CdRhNiHg [F-43m]; MACE-MPA-0 (machine-learned potential); aggregate compressional wave velocity VP 3.664 km s⁻¹; isotropic aggregate VS 1.526 km s⁻¹; Debye temperature from elastic constants 202.2 K
In2AgSc [Fm-3m]; DFT-PBEsol; aggregate compressional wave velocity VP 3.462 km s⁻¹; isotropic aggregate VS 1.474 km s⁻¹; Debye temperature from elastic constants 180.9 K
Co2MoHf2Ta [Fmm2]; DFT-PBEsol; aggregate compressional wave velocity VP 4.549 km s⁻¹; isotropic aggregate VS 2.077 km s⁻¹; Debye temperature from elastic constants 279.5 K
GaAgSr2 [Fm-3m]; MACE-MPA-0 (machine-learned potential); aggregate compressional wave velocity VP 3.316 km s⁻¹; isotropic aggregate VS 1.973 km s⁻¹; Debye temperature from elastic constants 206.8 K
Ca3Cu4Ga4 [I-43m]; MACE-MPA-0 (machine-learned potential); aggregate compressional wave velocity VP 4.309 km s⁻¹; isotropic aggregate VS 2.218 km s⁻¹; Debye temperature from elastic constants 274.3 K
In3Al2GaAs3Sb3 [P31m]; SevenNet-l3i5 (machine-learned potential); aggregate compressional wave velocity VP 3.869 km s⁻¹; isotropic aggregate VS 2.003 km s⁻¹; Debye temperature from elastic constants 215.3 K
NbS [I41md]; DFT-r2SCAN; aggregate compressional wave velocity VP 6.997 km s⁻¹; isotropic aggregate VS 3.919 km s⁻¹; Debye temperature from elastic constants 519.9 K
ordered PdTe0.75Se1.25 [P3m1]; DFT-PBEsol; aggregate compressional wave velocity VP 3.814 km s⁻¹; isotropic aggregate VS 1.953 km s⁻¹; Debye temperature from elastic constants 236.5 K
LiBa2O6I [Fm-3m]; DFT-PBEsol; aggregate compressional wave velocity VP 4.924 km s⁻¹; isotropic aggregate VS 2.764 km s⁻¹; Debye temperature from elastic constants 384.7 K
ordered Sr0.25Ca0.75Sb2 [Cm]; DFT-PBEsol; aggregate compressional wave velocity VP 3.353 km s⁻¹; isotropic aggregate VS 1.942 km s⁻¹; Debye temperature from elastic constants 211.2 K